compound & symmetry & case & functional & cubic forces at classical thermal displacements percent of harmonic & four phonon percent of heat carrying phonons scattering & tunnelling percent of conductivity \\
\hline
Ba3Bi2 & No. 164 & evaluated at temperature T = 600 K & r2SCAN+rVV10 & 29 & 21 & 19 \\
D019 WIr3 & No. 194 & evaluated at temperature T = 300 K & r2SCAN & 13 & 19 & 1 \\
La3(TeO6)(BO3) & No. 173 & evaluated at temperature T = 600 K & r2SCAN & 19 & 12 & 31 \\
Ag2InBSe4 & No. 82 & evaluated at temperature T = 300 K & r2SCAN & 20 & 28 & 26 \\
Ni2PdF6 & No. 162 & evaluated at temperature T = 600 K & r2SCAN+U & 29 & 12 & 8 \\
Ca2AlTaO6 & P21/c & at 300 K & r2SCAN & 13 & 6 & 9 \\
MgFe2SnO6 & No. 146 & evaluated at temperature T = 600 K & r2SCAN+U & 20 & 7 & 12 \\
InSe & Pnnm & at 300 K & r2SCAN+rVV10 & 20 & 8 & 2 \\